Simulation summary

| Compound | Symmetry | Case | Functional | Remark | Result | experiment |
|---|---|---|---|---|---|---|
| UAc<sub>3</sub>Ce<sub>2</sub>N<sub>6</sub> | C2/m | - | r²SCAN | - | electrons per atom (filled shells, Ce 5d) 1.6; band centre from the Fermi level (filled shells, Ce 5d) -2.87 eV; electrons per atom (filled shells, Ce 4f) 1.0; band centre from the Fermi level (filled shells, Ce 4f) -0.94 eV; electrons per atom (filled shells, Ac 6d) 1.5; band centre from the Fermi level (filled shells, Ac 6d) -2.31 eV | - |
| Cu<sub>2</sub>C<sub>2</sub>N<sub>3</sub>H<sub>2</sub>Br<sub>2</sub> | C2/c | - | r²SCAN | - | mean electron effective mass 15.00 electron masses | - |
| Ni<sub>5</sub>La<sub>2</sub>B<sub>4</sub>(001) | C2/m | Ni termination above La and, on the other side, La termination above B | r²SCAN | - | mean surface energy 1.34 J/m²; mean tensile surface stress averaged over directions 1.8 N/m | - |
| Y<sub>2</sub>SrGeN<sub>4</sub> | Cmcm | - | r2SCAN+SOC | - | undoped Seebeck coefficient (a, 900 K) -456 μV/K; undoped Seebeck coefficient (b, 900 K) -656 μV/K; undoped Seebeck coefficient (c, 900 K) -512 μV/K | - |
| PuAgI<sub>4</sub> | P2/m | - | r2SCAN+rVV10 | - | volume 38.0 Å³ per atom | - |
| Li2CdGeS4 | Pmn21 | on the r2SCAN structure | QSGW | - | calculated band gap 4.70 eV | optical gap = 3.15 eV (powder, direct, diffuse reflectance) |
| magnesium boronitride (Mg<sub>3</sub>BN<sub>3</sub>) | P4/mmm | - | r2SCAN+SOC | The undoped crystal's own electrons and holes change the coefficient by 10 μV/K or more up to 10¹⁸ per cm³ at 600 K and up to 10¹⁹ at 900 K, and the second set's often at heavier doping and lower temperature too. Those values, of which some even have their sign reversed, hang on the gap, and on giving electrons and holes the same relaxation time. r2SCAN usually makes a gap too narrow. HSE06 gives these bands a gap of 1.26 eV | undoped Seebeck coefficient (600 K) -190 μV/K; undoped Seebeck coefficient (900 K) -102 μV/K | - |
| palladium monoselenide (PdSe) | P4<sub>2</sub>/m | - | r²SCAN | - | rms displacement along one axis at 298 K (Pd) 0.090 Å; rms displacement along one axis at 298 K (Se) 0.084 Å | - |
| Au<sub>4</sub>LaCa | I-4m2 | - | r²SCAN | - | resistivity times mean free path along worst axis 25.5 ×10⁻¹⁶ Ω m² | - |
| AuRb<sub>4</sub>ICl<sub>2</sub> | P2/m | - | r2SCAN+rVV10 | - | electron mass (along b) 0.52 m_e; electron mass (at 11° from [101]) 0.94 m_e; electron mass (at 11° from [10−1]) 1.1 m_e | - |
| indium monophosphide (InP) | - | Al interstitial, at the allowed chemical potentials that minimize its formation energy | r2SCAN+rVV10 with HSE06 band edges | - | formation energy with Fermi level in mid gap 2.63 eV | - |
| WMo3Te2S6 | P-6m2 | - | r2SCAN+SOC | The undoped crystal's own electrons and holes change the coefficient by 10 μV/K or more up to 10²⁰ per cm³ at 300 K, up to 10²⁰ at 600 K and up to 10²¹ at 900 K, and the second set's often at heavier doping and lower temperature too. Those values, of which some even have their sign reversed, hang on the overlap, and on giving electrons and holes the same relaxation time. r2SCAN can close a real gap | undoped conductivity over relaxation time (a, 300 K) 17 ×10¹⁸ per Ω m s; undoped conductivity over relaxation time (a, 600 K) 22 ×10¹⁸ per Ω m s; undoped conductivity over relaxation time (a, 900 K) 27 ×10¹⁸ per Ω m s; undoped conductivity over relaxation time (c, 300 K) 0.00018 ×10¹⁸ per Ω m s; undoped conductivity over relaxation time (c, 600 K) 0.0034 ×10¹⁸ per Ω m s; undoped conductivity over relaxation time (c, 900 K) 0.042 ×10¹⁸ per Ω m s | - |
| Au<sub>5</sub>Mo | Cmmm | - | HSE06 | not the ground state | lowest optical phonon at the zone centre (negative if imaginary) 62.92 cm⁻¹ | - |
| Fe6ZnInN2 | R-3m | - | r²SCAN | - | reflectance (450 nm) 43 %; reflectance (550 nm) 45 %; reflectance (633 nm) 43 %; reflectance (650 nm) 45 % | - |
| ScNi6Ge6 | P6/mmm | - | r²SCAN | - | electrons per atom (filled shells, Sc 3d) 2.1; band centre from the Fermi level (filled shells, Sc 3d) -2.71 eV; electrons per atom (filled shells, Ni 3d) 8.9; band centre from the Fermi level (filled shells, Ni 3d) -2.33 eV; electrons per atom (filled shells, Ge 4s) 1.5; band centre from the Fermi level (filled shells, Ge 4s) -9.39 eV | - |
| interface between V<sub>2</sub>C and 6H-SiC(000-1) | - | - | r2SCAN with HSE06 band edges | this method failed its lab check | electron barrier 1.20 eV; hole barrier 1.71 eV | - |
| zirconium trisulphide (ZrS<sub>3</sub>) | Cmcm | P-on-S substitution, Wyckoff position 8g (0.2, 0.91, 0.25) | r2SCAN+rVV10 with HSE06 band edges | - | transition level above valence band (0/-1) 1.18 eV; transition level below conduction band (0/-1) 0.64 eV | - |
| ordered Hg<sub>0.5</sub>Cd<sub>0.5</sub>Te | Cm | - | GW (G0W0 from r2SCAN) | - | calculated band gap 0.68 eV | - |
| PtSmGe | Pnma | - | r²SCAN | - | interband ε2 (3 eV) 11; interband ε2 (5 eV) 11 | - |
| C<sub>8</sub>H<sub>9</sub>NOS | P-1 | - | HSE06 | - | calculated band gap 4.47 eV | - |
| WPt3 | P63/mmc | (0001) surface, 9.2 Å film | r²SCAN | - | calculated band gap 0.00 eV | - |
| PdNiCaGeSi | P4/nmm | superlattice, 1/1 stacking | r²SCAN | - | formation energy -0.67 eV per atom | - |
| SnRb<sub>4</sub>Br<sub>6</sub> | R-3c | - | r2SCAN+rVV10 | - | electrons per atom (filled shells, Rb 4p) 6.0; band centre from the valence band top (filled shells, Rb 4p) -10.22 eV; electrons per atom (filled shells, Sn 5s) 1.9; band centre from the valence band top (filled shells, Sn 5s) -4.87 eV; electrons per atom (filled shells, Sn 5p) 1.5; electrons per atom (filled shells, Br 4p) 5.6 | - |
| Sr2NiRuZn6 | R-3m | - | r²SCAN | - | unscreened plasma energy of free electrons 3.14 eV; least unscreened plasma energy over polarisations 3.09 eV; lowest plasmon 12.15 eV; sunlight absorbed by an opaque piece 48 %; daylight through a 10 nm film 34 %; width of hyperbolic range 0.00 eV | - |
| scandium orthovanadate (ScVO<sub>4</sub>) | Cmcm | - | PBEsol | - | shear modulus (Hill average) 47.32 GPa; Young's modulus (Hill average) 120.3 GPa; Poisson's ratio (Hill average) 0.271; longitudinal speed of sound in a polycrystal 6.623 km/s; transverse speed of sound in a polycrystal 3.714 km/s | - |
| TiGe<sub>2</sub>O<sub>6</sub> | P4<sub>2</sub>/mnm | temperature: 300 | r2SCAN+U+rVV10 | - | lattice thermal conductivity in its best direction at 300 K by the Boltzmann equation in r2SCAN+U 24.85 W/(m K); mean lattice thermal conductivity with one isotope of each element at 300 K by the Boltzmann equation in r2SCAN+U 21.91 W/(m K); share of the heat-carrying phonons' scattering that is by four-phonon collisions at 300 K by the Boltzmann equation in r2SCAN+U 3.2 %; free path beyond which half of the heat is carried at 300 K by the Boltzmann equation in r2SCAN+U 59.8 nm; lattice thermal conductivity along a at 300 K by the Boltzmann equation in r2SCAN+U 19.43 W/(m K); lattice thermal conductivity along b at 300 K by the Boltzmann equation in r2SCAN+U 19.43 W/(m K) | - |
| Rh<sub>2</sub>Sm<sub>3</sub> | R-3 | - | r²SCAN | 4f levels left out | calculated band gap 0.00 eV | - |
| Y<sub>2</sub>CF<sub>2</sub> | P-3m1 | holes | HSE06+SOC | - | highest power factor over relaxation time (300 K) 21 ×10¹⁰ W/(m K² s); highest power factor over relaxation time (600 K) 51 ×10¹⁰ W/(m K² s); highest power factor over relaxation time (900 K) 69 ×10¹⁰ W/(m K² s) | - |
| Bi<sub>3</sub>SbSe<sub>6</sub> | P2<sub>1</sub>/m | conduction electrons | r2SCAN+SOC | The undoped crystal's own electrons and holes change the coefficient by 10 μV/K or more up to 10¹⁸ per cm³ at 600 K and up to 10¹⁹ at 900 K, and the second set's often at heavier doping and lower temperature too. Those values hang on the gap, and on giving electrons and holes the same relaxation time. r2SCAN usually makes a gap too narrow. HSE06 gives these bands a gap of 0.86 eV | Seebeck coefficient at 600 K (doping 1e+18 per cm³) -515 μV/K; Seebeck coefficient at 600 K (doping 1e+19 per cm³) -341 μV/K; Seebeck coefficient at 600 K (doping 1e+20 per cm³) -156 μV/K; Seebeck coefficient at 600 K (doping 1e+21 per cm³) -49 μV/K | - |
| glassy SiO<sub>2</sub> | - | interstitial O | HSE06 | this method missed its lab check; a learned potential made the glass; HSE06 spreads holes too much in silica | standard deviation over sites of the vertical level above valence band (charge +1 to 0) 0.06 eV; standard deviation over sites of the vertical level above valence band (charge -1 to 0) 0.22 eV; standard deviation over sites of the vertical level above valence band (charge -2 to -1) 0.52 eV | - |
| VAl<sub>2</sub>F<sub>9</sub> | P-3m1 | - | r2SCAN+U | - | energy above hull 22 meV/atom; density 3.04 g/cm³ | - |
| C<sub>14</sub>H<sub>13</sub>N<sub>5</sub>OZn | P-1 | - | HSE06 | - | calculated band gap 3.40 eV | - |